Computed values

Within r2SCAN meta-GGA, Ba2NdNbO6 (C2/m) is found to have a mean phonon frequency (Ba) of 91 cm-1, a mean phonon frequency (Nd) of 149 cm-1, a mean phonon frequency (Nb) of 244 cm-1 and a mean phonon frequency (O) of 348 cm-1.
NaScAs$_{2}$O$_{7}$ (C2, No. 5) was studied in r2SCAN meta-GGA, where its mean phonon frequency (Na) equals 180 cm-1, its mean phonon frequency (Sc) equals 285 cm-1, its mean phonon frequency (As) equals 330 cm-1 and its mean phonon frequency (O) equals 461 cm-1.
Rb2CuTaSe4 (Fddd) was studied in r2SCAN+rVV10, where its mean phonon frequency (Rb) equals 68 cm-1, its mean phonon frequency (Cu) equals 130 cm-1, its mean phonon frequency (Ta) equals 158 cm-1 and its mean phonon frequency (Se) equals 141 cm-1.
moskvinite KNa$_{2}$YSi$_{6}$O$_{15}$ was studied in r2SCAN meta-GGA, where its mean phonon frequency (K) equals 98 cm-1, its mean phonon frequency (Na) equals 195 cm-1, its mean phonon frequency (Y) equals 197 cm-1, its mean phonon frequency (Si) equals 596 cm-1 and its mean phonon frequency (O) equals 513 cm-1.
Within r2SCAN meta-GGA, Sc(TeO$_{3}$)F (Pnna, No. 52) is found to have a mean phonon frequency (Sc) of 289 cm-1, a mean phonon frequency (Te) of 185 cm-1, a mean phonon frequency (O) of 421 cm-1 and a mean phonon frequency (F) of 261 cm-1.
tungsten(VI) oxytetrafluoride (I4, No. 79) was studied in r2SCAN+rVV10, where its mean phonon frequency (W) equals 197 cm-1, its mean phonon frequency (O) equals 511 cm-1 and its mean phonon frequency (F) equals 348 cm-1.
Mn2Ir (Cmcm) was studied in r2SCAN meta-GGA, where its mean phonon frequency (Mn) equals 206 cm-1 and its mean phonon frequency (Ir) equals 120 cm-1.
Within r2SCAN+rVV10, Ba$_{5}$Sb$_{3}$ (P6$_{3}$/mcm, No. 193) is found to have a mean phonon frequency of 76 cm-1, a Debye temperature of the mean phonon frequency of 146 K, a widest phonon gap of 0 cm-1, a zero point energy of 14.1 meV/atom and an isochoric specific heat at 298 K of 0.187 J/(g K).
Within r2SCAN meta-GGA, AlTaO4 (C2/m) is found to have a mean phonon frequency (Al) of 413 cm-1, a mean phonon frequency (Ta) of 201 cm-1 and a mean phonon frequency (O) of 495 cm-1.
Cu2CdGeTeSe3 (Cm) was studied in r2SCAN+rVV10, where its mean phonon frequency (Cu) equals 121 cm-1, its mean phonon frequency (Cd) equals 96 cm-1, its mean phonon frequency (Ge) equals 187 cm-1, its mean phonon frequency (Te) equals 120 cm-1 and its mean phonon frequency (Se) equals 155 cm-1.
ordered Ba$_{0.25}$Ca$_{0.75}$Se (P6$_{3}$/mmc, No. 194) was studied in r2SCAN+rVV10, where its mean phonon frequency (Ba) equals 96 cm-1, its mean phonon frequency (Ca) equals 173 cm-1 and its mean phonon frequency (Se) equals 125 cm-1.
Ba$_{2}$CaIn$_{2}$As$_{4}$ (C2/m, No. 12) was studied in r2SCAN+rVV10, where its mean phonon frequency (Ba) equals 77 cm-1, its mean phonon frequency (Ca) equals 164 cm-1, its mean phonon frequency (In) equals 116 cm-1 and its mean phonon frequency (As) equals 136 cm-1.
Within r2SCAN+rVV10, BaAsS$_{3}$ (P2$_{1}$/c, No. 14) is found to have a mean phonon frequency (Ba) of 80 cm-1, a mean phonon frequency (As) of 228 cm-1 and a mean phonon frequency (S) of 219 cm-1.
Al$_{2}$GeO$_{4}$(OH)$_{2}$ (C2/c, No. 15) was studied in r2SCAN meta-GGA, where its mean phonon frequency (Al) equals 428 cm-1, its mean phonon frequency (Ge) equals 304 cm-1, its mean phonon frequency (O) equals 516 cm-1 and its mean phonon frequency (H) equals 1653 cm-1.
Co8RuS8 (Fm-3m) was studied in r2SCAN meta-GGA, where its mean phonon frequency (Co) equals 238 cm-1, its mean phonon frequency (Ru) equals 190 cm-1 and its mean phonon frequency (S) equals 331 cm-1.
Within r2SCAN meta-GGA, Sr2PtRuO6 (C2/m) is found to have a mean phonon frequency of 319 cm-1, a Debye temperature of the mean phonon frequency of 611 K, a widest phonon gap of 112 cm-1, a zero point energy of 59.2 meV/atom and an isochoric specific heat at 298 K of 0.351 J/(g K).
Within r2SCAN meta-GGA, K$_{4}$CaNp$_{3}$O$_{12}$ (Im$\bar{3}$m, No. 229) is found to have a mean phonon frequency (K) of 119 cm-1, a mean phonon frequency (Ca) of 225 cm-1, a mean phonon frequency (Np) of 174 cm-1 and a mean phonon frequency (O) of 341 cm-1.
Within r2SCAN+rVV10, FeNbTe$_{3}$ (P2$_{1}$/m, No. 11) is found to have a mean phonon frequency of 139 cm-1, a Debye temperature of the mean phonon frequency of 266 K, a widest phonon gap of 15 cm-1, a zero point energy of 25.8 meV/atom and an isochoric specific heat at 298 K of 0.225 J/(g K).
Within r2SCAN meta-GGA, BaYAgO$_{3}$ (P2$_{1}$/m, No. 11) is found to have a mean phonon frequency (Ag) of 108 cm-1, a mean phonon frequency (Ba) of 98 cm-1, a mean phonon frequency (Y) of 180 cm-1 and a mean phonon frequency (O) of 365 cm-1.
Within r2SCAN+rVV10, RbKZn$_{2}$Sb$_{2}$ (P$\bar{3}$m1, No. 164) is found to have a mean phonon frequency (Rb) of 71 cm-1, a mean phonon frequency (K) of 107 cm-1, a mean phonon frequency (Zn) of 138 cm-1 and a mean phonon frequency (Sb) of 104 cm-1.
Ca$_{2}$Cr$_{2}$O$_{7}$ (P$\bar{1}$, No. 2) was studied in r2SCAN+U, where its mean phonon frequency (Ca) equals 195 cm-1, its mean phonon frequency (Cr) equals 381 cm-1 and its mean phonon frequency (O) equals 419 cm-1.
Within r2SCAN meta-GGA, Na$_{2}$RuO$_{3}$ (C2/c, No. 15) is found to have a mean phonon frequency (Na) of 233 cm-1, a mean phonon frequency (Ru) of 243 cm-1 and a mean phonon frequency (O) of 431 cm-1.
Within r2SCAN+U, Ta$_{3}$W(PO$_{4}$)$_{6}$ (R3, No. 146) is found to have a mean phonon frequency (Ta) of 190 cm-1, a mean phonon frequency (W) of 165 cm-1, a mean phonon frequency (P) of 657 cm-1 and a mean phonon frequency (O) of 518 cm-1.
Within r2SCAN+rVV10, 4Hc-TaSe2 (P63mc) is found to have a mean phonon frequency (Ta) of 135 cm-1.